Calculated properties

GaNi2P, thin film exposing the (010) face, around 8 Å in thickness, indices relative to the ordered structure's axes, outermost P exchanged for As by GGA-PBEsol -> average nearest-neighbor distance 2.258 Å, geometric thickness (center to center of the outermost atoms) 8.327 Å, separation between a replacement atom and the closest atom in the rest of the thin film 2.347 Å